First-principles data

According to vdW-DF3-opt1, SrS (P6$_3$/mmc, no. 194) has a cell volume of 108.0 Å³, a number of atoms in the cell of 4 and a volume per atom of 27.01 Å³.
According to r2SCAN, Pt3Sb2Se2 (C2/m) has a unit cell volume (28 atoms) of 611.5 Å³.
At the PBEsol+D3 level, In4SiCS2 (I-42m) shows a unit cell volume of 366.3 Å³ and a number of atoms in the cell of 16.
At the r2SCAN level, KPdH2 (Cmcm) shows a unit-cell volume (16 atoms) of 269.3 Å³.
According to PBEsol, Al2PSb (I-42d) has a unit cell volume (16 atoms) of 390.9 Å³.
At the PBEsol level, Ga$_5$InN$_6$ (Cm, no. 8) shows a unit-cell volume of 287.9 Å³, a number of atoms in the cell of 24 and a volume per atom of 12.00 Å³.
According to r2SCAN, Zr$_2$BP (R$\bar{3}$m, no. 166) has a unit-cell volume (hexagonal axes) of 198.7 Å³, a number of atoms in the cell of 12 and a volume per atom of 16.56 Å³.
According to r2SCAN+U, LiNi2VO4 (Cmmm) has a unit-cell volume of 145.6 Å³, a number of atoms in the cell of 16 and a volume per atom of 9.100 Å³.
According to PBEsol, C14 Mn$_2$Zr has a cell volume V (Z = 4) of 165.5 Å³.
At the r2SCAN+rVV10 level, YCaLiN$_2$ (P3m1, no. 156) shows a cell volume V of 72.30 Å³, a number of atoms in the cell of 5 and a volume per atom of 14.46 Å³.
At the SOGGA11 level, SrCd$_2$S$_3$ (Immm, no. 71) shows a conventional cell volume (12 atoms) of 274.0 Å³ and a volume per atom of 22.84 Å³.
According to MACE-MPA-0 (machine-learned potential), RbLaAu4O8 (I-4) has a unit cell volume (28 atoms) of 423.4 Å³.
At the r2SCAN+rVV10 level, Co3In2Ge2 (Immm) shows a unit cell volume (Z = 2) of 206.7 Å³.
According to r2SCAN+rVV10, AuRbS$_3$ (C2/c, no. 15) has a unit-cell volume (Z = 4) of 535.8 Å³.
At the r2SCAN+rVV10 level, Co$_6$MnSc$_4$Si (P$\bar{3}$m1, no. 164) shows a conventional cell volume of 168.2 Å³ and a number of atoms in the cell of 12.
According to PBEsol, α-cristobalite SiO2 (P43212) has a cell volume of 177.6 Å³, a number of formula units Z of 4 and a volume per atom of 14.80 Å³.
According to r2SCAN+rVV10, LaTeCl (P4/nmm, no. 129) has a unit cell volume of 170.2 Å³, a number of atoms in the cell of 6 and a volume per atom of 28.37 Å³.
According to r2SCAN, Co$_3$Mn$_2$MoAs$_3$ (Imm2, no. 44) has a cell volume V of 260.1 Å³ and a number of formula units Z of 2.
According to r2SCAN+rVV10, half-Heusler LiCdAs (F-43m) has a unit cell volume (Z = 4) of 244.1 Å³.
According to r2SCAN+U, Nb$_5$CeK$_2$O$_{15}$ (P4/mbm, no. 127) has a unit cell volume (Z = 2) of 622.4 Å³.
At the PBEsol level, vacancy-ordered double perovskite SnRb$_2$Cl$_6$ shows a cell volume V (36 atoms) of 1044 Å³.
At the r2SCAN+rVV10 level, Tl2ZrS3 (P21/m) shows a unit cell volume of 303.4 Å³ and a number of atoms in the cell of 12.
At the r2SCAN level, ScMgN (P4/nmm, no. 129) shows a volume of the unit cell of 89.76 Å³ and a number of formula units Z of 2.
According to MACE-MPA-0 (machine-learned potential), Ru2Al3 (I4/mmm) has a unit-cell volume (10 atoms) of 137.8 Å³ and a volume per atom of 13.78 Å³.
According to PBE, YCuOTe (Pmm2) has a unit cell volume (Z = 1) of 85.78 Å³.
At the r2SCAN level, Zn$_2$AuY$_3$ (P4/mmm, no. 123) shows a cell volume V (Z = 1) of 136.4 Å³ and a volume per atom of 22.73 Å³.
According to HSE06, HeCa$_2$Si (Fm$\bar{3}$m, no. 225) has a conventional cell volume (Z = 4) of 382.6 Å³.
According to PET-MAD-S 1.6 (machine-learned potential), Ag2CdSiS3Te (Cm) has a unit cell volume (Z = 2) of 385.3 Å³.
At the PBEsol level, Pb$_3$Ca$_5$ (P6$_3$/mcm, no. 193) shows a volume of the conventional unit cell of 513.5 Å³ and a number of atoms in the cell of 16.
According to r2SCAN, HfZrO$_4$ (Pmmn, no. 59) has a conventional cell volume of 133.4 Å³ and a number of atoms in the cell of 12.
According to PET-MAD-S 1.6 (machine-learned potential), TiV (P-6m2) has a conventional cell volume of 31.20 Å³ and a number of atoms in the cell of 2.
At the r2SCAN level, InY$_8$Se$_4$ (I4/m, no. 87) shows a unit-cell volume (Z = 2) of 715.3 Å³.